At the PBEsol+DMFT level, Al2 Co3 in P4/mmm shows an electronic specific heat coefficient C_el/T of 36.505 mJ/(mol K²).
According to PBEsol+DMFT, Co1 Ir8 in I4/mmm has an electronic specific heat coefficient C_el/T of 22.923 mJ/(mol K²).
According to PBEsol+DMFT, TaV4 in I4/m has an electronic specific heat coefficient C_el/T of 26.975 mJ/(mol K²).
According to PBEsol+DMFT, the Co2 Ge2 Pd1(100) surface in P4/mbm (10.2 Å film) has an electronic specific heat coefficient C_el/T of 22.130 mJ/(mol K²).
At the PBEsol+DMFT level, Cd1 Se4 V2 in C2/m (on the lattice of MgV2Se4) shows an electronic specific heat coefficient C_el/T of 23.331 mJ/(mol K²).
At the PBEsol+DMFT level, Fe5S4 in I4/m shows an electronic specific heat coefficient C_el/T of 100.98 mJ/(mol K²).
According to PBEsol+DMFT, Au4 Sc3 Ti1 in P4/mmm (on the lattice of Sc3TiIr4) has an electronic specific heat coefficient C_el/T of 18.016 mJ/(mol K²).
At the PBEsol+DMFT level, Nb2Pd3 in Fmmm shows an electronic specific heat coefficient C_el/T of 8.220 mJ/(mol K²).